DFT results

Task: estimate the r2SCAN+rVV10 result for AsP5 (space group Cm).
Answer: vibrational entropy at 50 K 13.8 J/(mol K), vibrational entropy at 100 K 43.8 J/(mol K), vibrational entropy at 200 K 103.2 J/(mol K), vibrational entropy at 298 K 150.6 J/(mol K), vibrational entropy at 600 K 246.0 J/(mol K) and vibrational entropy at 1000 K 321.0 J/(mol K)

Q: What does r²SCAN give for β-Ca3Al2N4?
A: The vibrational entropy at 50 K is 5.4 J/(mol K), the vibrational entropy at 100 K is 29.7 J/(mol K), the vibrational entropy at 200 K is 93.6 J/(mol K), the vibrational entropy at 298 K is 153.9 J/(mol K), the vibrational entropy at 600 K is 286.2 J/(mol K) and the vibrational entropy at 1000 K is 395.1 J/(mol K).

Task: estimate the r²SCAN result for M-dysprosium orthotantalate (DyTaO4).
Answer: vibrational entropy at 50 K 8.4 J/(mol K), vibrational entropy at 100 K 31.8 J/(mol K), vibrational entropy at 200 K 80.4 J/(mol K), vibrational entropy at 298 K 121.2 J/(mol K), vibrational entropy at 600 K 210.6 J/(mol K) and vibrational entropy at 1000 K 283.2 J/(mol K)

Task: estimate the r2SCAN+rVV10 result for BaCuCrTe3 (space group P2_1/m, No. 11).
Answer: vibrational entropy at 50 K 40.8 J/(mol K), vibrational entropy at 100 K 106.2 J/(mol K), vibrational entropy at 200 K 196.2 J/(mol K), vibrational entropy at 298 K 253.2 J/(mol K), vibrational entropy at 600 K 356.4 J/(mol K) and vibrational entropy at 1000 K 432.6 J/(mol K)

Task: estimate the r2SCAN+U result for CaFeF5 (space group P2_1/c, No. 14).
Answer: vibrational entropy at 50 K 14.0 J/(mol K), vibrational entropy at 100 K 49.0 J/(mol K), vibrational entropy at 200 K 119.7 J/(mol K), vibrational entropy at 298 K 175.0 J/(mol K), vibrational entropy at 600 K 285.6 J/(mol K) and vibrational entropy at 1000 K 372.4 J/(mol K)

Q: What does r2SCAN+U give for ZnVSiO5 (space group P-1, No. 2)?
A: The vibrational entropy at 50 K is 7.2 J/(mol K), the vibrational entropy at 100 K is 29.6 J/(mol K), the vibrational entropy at 200 K is 83.2 J/(mol K), the vibrational entropy at 298 K is 132.0 J/(mol K), the vibrational entropy at 600 K is 244.0 J/(mol K) and the vibrational entropy at 1000 K is 338.4 J/(mol K).

Task: estimate the r2SCAN+rVV10 result for molybdenum oxide tetrafluoride (MoOF4) (space group P2_1/c, No. 14).
Answer: vibrational entropy at 50 K 21.0 J/(mol K), vibrational entropy at 100 K 52.8 J/(mol K), vibrational entropy at 200 K 108.6 J/(mol K), vibrational entropy at 298 K 151.2 J/(mol K), vibrational entropy at 600 K 240.6 J/(mol K) and vibrational entropy at 1000 K 313.2 J/(mol K)
Experiment gives it a standard entropy of 151 J/(mol K) (298 K).

Q: What does r²SCAN give for Ba2SrRuO6 (space group I4/m, No. 87)?
A: The vibrational entropy at 50 K is 35 J/(mol K), the vibrational entropy at 100 K is 95 J/(mol K), the vibrational entropy at 200 K is 197 J/(mol K), the vibrational entropy at 298 K is 275 J/(mol K), the vibrational entropy at 600 K is 433 J/(mol K) and the vibrational entropy at 1000 K is 557 J/(mol K).

Q: What does r2SCAN+rVV10 give for Ga7AlSb8 (space group F-43m)?
A: The vibrational entropy at 50 K is 88 J/(mol K), the vibrational entropy at 100 K is 229 J/(mol K), the vibrational entropy at 200 K is 446 J/(mol K), the vibrational entropy at 298 K is 594 J/(mol K), the vibrational entropy at 600 K is 864 J/(mol K) and the vibrational entropy at 1000 K is 1066 J/(mol K).

Q: What does r²SCAN give for 3R-CaSi2 (space group R-3m)?
A: The vibrational entropy at 50 K is 3.3 J/(mol K), the vibrational entropy at 100 K is 17.1 J/(mol K), the vibrational entropy at 200 K is 48.6 J/(mol K), the vibrational entropy at 298 K is 73.2 J/(mol K), the vibrational entropy at 600 K is 121.8 J/(mol K) and the vibrational entropy at 1000 K is 159.3 J/(mol K).

Task: estimate the r²SCAN result for Zn2TaN3 (space group Cmc2_1, No. 36).
Answer: vibrational entropy at 50 K 9.6 J/(mol K), vibrational entropy at 100 K 36.6 J/(mol K), vibrational entropy at 200 K 86.4 J/(mol K), vibrational entropy at 298 K 127.2 J/(mol K), vibrational entropy at 600 K 216.0 J/(mol K) and vibrational entropy at 1000 K 288.6 J/(mol K)

Q: What does r2SCAN+U give for Mn2TiO6 (space group P-31m)?
A: The vibrational entropy at 50 K is 1.8 J/(mol K), the vibrational entropy at 100 K is 16.2 J/(mol K), the vibrational entropy at 200 K is 67.5 J/(mol K), the vibrational entropy at 298 K is 122.4 J/(mol K), the vibrational entropy at 600 K is 252.0 J/(mol K) and the vibrational entropy at 1000 K is 360.0 J/(mol K).

Task: estimate the r²SCAN result for Ca3Ga4O9 (space group Cmm2, No. 35).
Answer: vibrational entropy at 50 K 19 J/(mol K), vibrational entropy at 100 K 80 J/(mol K), vibrational entropy at 200 K 213 J/(mol K), vibrational entropy at 298 K 323 J/(mol K), vibrational entropy at 600 K 563 J/(mol K) and vibrational entropy at 1000 K 757 J/(mol K)

Task: estimate the r²SCAN result for BaBi2O6 (space group P-31m, No. 162).
Answer: vibrational entropy at 50 K 29.7 J/(mol K), vibrational entropy at 100 K 76.5 J/(mol K), vibrational entropy at 200 K 159.3 J/(mol K), vibrational entropy at 298 K 225.0 J/(mol K), vibrational entropy at 600 K 364.5 J/(mol K) and vibrational entropy at 1000 K 474.3 J/(mol K)

Task: estimate the r2SCAN+rVV10 result for BaPb5S6 (space group C2/m, No. 12).
Answer: vibrational entropy at 50 K 113 J/(mol K), vibrational entropy at 100 K 246 J/(mol K), vibrational entropy at 200 K 425 J/(mol K), vibrational entropy at 298 K 539 J/(mol K), vibrational entropy at 600 K 744 J/(mol K) and vibrational entropy at 1000 K 896 J/(mol K)

Q: What does r2SCAN+rVV10 give for BaIn2Te4 (space group P4/nbm)?
A: The vibrational entropy at 50 K is 71.4 J/(mol K), the vibrational entropy at 100 K is 156.8 J/(mol K), the vibrational entropy at 200 K is 266.0 J/(mol K), the vibrational entropy at 298 K is 333.2 J/(mol K), the vibrational entropy at 600 K is 454.3 J/(mol K) and the vibrational entropy at 1000 K is 543.2 J/(mol K).